DFT results

[r2SCAN] Rb₄BeH₆ [Cm]: electron density of states mass = 3.6 m_e, effective density of conduction states at 300 K = 1.7e+20 per cm³, distance to the next conduction band = 0.59 eV, hole mass = 3.7 m_e, hole density of states mass = 5.7 m_e, effective density of valence states at 300 K = 3.4e+20 per cm³
[r2SCAN+rVV10] Hg3TiO2F6 [R-3m]: electron density of states mass = 0.41 m_e, effective density of conduction states at 300 K = 6.6e+18 per cm³, distance to the next conduction band = 1.44 eV, hole mass = 2.0 m_e, hole density of states mass = 2.8 m_e, effective density of valence states at 300 K = 1.1e+20 per cm³
[r2SCAN] CaMnPa2O8 [Cmmm]: electron density of states mass = 6.5 m_e, effective density of conduction states at 300 K = 4.1e+20 per cm³, distance to the next conduction band of its spin = 0.25 eV, hole mass = 1.4 m_e, hole density of states mass = 4.1 m_e, effective density of valence states at 300 K = 2.1e+20 per cm³
[r2SCAN] Mg₂GaVO₆ [R3]: electron density of states mass = 2.7 m_e, effective density of conduction states at 300 K = 1.1e+20 per cm³, distance to the next conduction band = 0.27 eV, hole mass = 2.6 m_e, hole density of states mass = 5.9 m_e, effective density of valence states at 300 K = 3.6e+20 per cm³
[r2SCAN] Ba2Sc2(B2O5)(BO3)2 [C2/c]: electron density of states mass = 3.3 m_e, effective density of conduction states at 300 K = 1.5e+20 per cm³, distance to the next conduction band = 0.78 eV, hole mass = 3.3 m_e, hole density of states mass = 5.3 m_e, effective density of valence states at 300 K = 3e+20 per cm³
[r2SCAN] Zn₄O(AsO₄)₂ [P2₁/c]: electron density of states mass = 0.31 m_e, effective density of conduction states at 300 K = 4.3e+18 per cm³, distance to the next conduction band = 2.40 eV, hole mass = 3.0 m_e, hole density of states mass = 5.7 m_e, effective density of valence states at 300 K = 3.4e+20 per cm³
[r2SCAN+rVV10] TlMgInBr₆ [P312]: electron density of states mass = 1.6 m_e, effective density of conduction states at 300 K = 5.1e+19 per cm³, distance to the next conduction band = 1.78 eV, hole mass = 0.85 m_e, hole density of states mass = 1.4 m_e, effective density of valence states at 300 K = 4.3e+19 per cm³
[r2SCAN] BiMgRuO₆ [P-31c]: electron density of states mass = 3.0 m_e, effective density of conduction states at 300 K = 1.3e+20 per cm³, distance to the next conduction band of its spin = 0.00 eV, hole mass = 2.4 m_e, hole density of states mass = 3.2 m_e, effective density of valence states at 300 K = 1.4e+20 per cm³
[r2SCAN+rVV10] C₈H₇F₃O [P2₁2₁2₁]: electron density of states mass = 3.0 m_e, effective density of conduction states at 300 K = 1.3e+20 per cm³, distance to the next conduction band = 0.00 eV, hole mass = 3.1 m_e, hole density of states mass = 10 m_e, effective density of valence states at 300 K = 8.3e+20 per cm³
[r2SCAN+rVV10] Ba3AlP3 [P21/c]: electron density of states mass = 1.1 m_e, effective density of conduction states at 300 K = 2.8e+19 per cm³, distance to the next conduction band = 0.00 eV, hole mass = 2.7 m_e, hole density of states mass = 6.7 m_e, effective density of valence states at 300 K = 4.3e+20 per cm³
[r2SCAN] LiThF₅ [I4₁/a]: electron density of states mass = 24 m_e, effective density of conduction states at 300 K = 3e+21 per cm³, distance to the next conduction band = 0.00 eV, hole mass = 6.3 m_e, hole density of states mass = 6.7 m_e, effective density of valence states at 300 K = 4.3e+20 per cm³
[r2SCAN+rVV10] TeSe [Fddd]: electron density of states mass = 1.2 m_e, effective density of conduction states at 300 K = 3.3e+19 per cm³, distance to the next conduction band = 0.00 eV, hole mass = 0.79 m_e, hole density of states mass = 0.74 m_e, effective density of valence states at 300 K = 1.6e+19 per cm³
[r2SCAN+rVV10] C₁₃H₁₀O₄S₂ [P2₁/m]: electron density of states mass = 3.6 m_e, effective density of conduction states at 300 K = 1.7e+20 per cm³, distance to the next conduction band = 0.03 eV, hole mass = 1.7 m_e, hole density of states mass = 2.8 m_e, effective density of valence states at 300 K = 1.2e+20 per cm³
[r2SCAN+rVV10] Fr₂USe₃ [Cmcm]: electron density of states mass = 10 m_e, effective density of conduction states at 300 K = 8.2e+20 per cm³, distance to the next conduction band of its spin = 0.06 eV, hole density of states mass = 22 m_e, effective density of valence states at 300 K = 2.7e+21 per cm³, distance to the next valence band of its spin = 0.18 eV
[r2SCAN+rVV10] TlInGa₂Cl₈ [P-3]: electron density of states mass = 1.6 m_e, effective density of conduction states at 300 K = 5e+19 per cm³, distance to the next conduction band = 0.08 eV, hole mass = 3.0 m_e, hole density of states mass = 5.6 m_e, effective density of valence states at 300 K = 3.3e+20 per cm³
[r2SCAN+U] Sr₂CoMoO₆ [C2/m]: electron density of states mass = 2.4 m_e, effective density of conduction states at 300 K = 9.3e+19 per cm³, distance to the next conduction band of its spin = 0.24 eV, hole mass = 5.7 m_e, hole density of states mass = 9.0 m_e, effective density of valence states at 300 K = 6.8e+20 per cm³
[r2SCAN] LaNbO₄ (lanthanum niobate) [P2/c]: electron density of states mass = 3.2 m_e, effective density of conduction states at 300 K = 1.4e+20 per cm³, distance to the next conduction band = 0.05 eV, hole mass = 2.3 m_e, hole density of states mass = 2.3 m_e, effective density of valence states at 300 K = 8.8e+19 per cm³
[r2SCAN+U] La2MnTiO6 [P21/c]: electron density of states mass = 5.2 m_e, effective density of conduction states at 300 K = 2.9e+20 per cm³, distance to the next conduction band of its spin = 0.00 eV, hole mass = 11 m_e, hole density of states mass = 10 m_e, effective density of valence states at 300 K = 7.9e+20 per cm³
[r2SCAN+rVV10] USeBr [P-1]: electron density of states mass = 2.1 m_e, effective density of conduction states at 300 K = 7.5e+19 per cm³, distance to the next conduction band of its spin = 0.00 eV, distance to the conduction bottom of the other spin = 0.50 eV, hole mass = 7.8 m_e, hole density of states mass = 5.5 m_e
[r2SCAN+U] Fe₂O(PO₄) [C2/c]: electron density of states mass = 2.5 m_e, effective density of conduction states at 300 K = 9.8e+19 per cm³, distance to the next conduction band of its spin = 0.91 eV, hole mass = 1.5 m_e, hole density of states mass = 4.3 m_e, effective density of valence states at 300 K = 2.2e+20 per cm³
[r2SCAN+U] Na₂VF₅ [C2/c]: electron density of states mass = 38 m_e, effective density of conduction states at 300 K = 5.9e+21 per cm³, distance to the next conduction band of its spin = 1.22 eV, hole density of states mass = 33 m_e, effective density of valence states at 300 K = 4.7e+21 per cm³, distance to the next valence band of its spin = 0.06 eV
[r2SCAN] EuAlH₅ [P2₁2₁2₁]: electron density of states mass = 0.75 m_e, effective density of conduction states at 300 K = 1.6e+19 per cm³, distance to the next conduction band of its spin = 0.12 eV, distance to the conduction bottom of the other spin = 0.57 eV, hole mass = 4.7 m_e, hole density of states mass = 7.2 m_e
[r2SCAN+rVV10] Tl₃U₂NpS₆ [C2/m]: electron density of states mass = 2.1 m_e, effective density of conduction states at 300 K = 7.8e+19 per cm³, distance to the next conduction band of its spin = 0.08 eV, hole mass = 0.38 m_e, hole density of states mass = 1.7 m_e, effective density of valence states at 300 K = 5.7e+19 per cm³
[r2SCAN] Rb₃ReBr₂F₆ [C2/m]: electron density of states mass = 7.3 m_e, effective density of conduction states at 300 K = 4.9e+20 per cm³, distance to the next conduction band of its spin = 3.77 eV, distance to the conduction bottom of the other spin = 0.83 eV, hole density of states mass = 14 m_e, effective density of valence states at 300 K = 1.3e+21 per cm³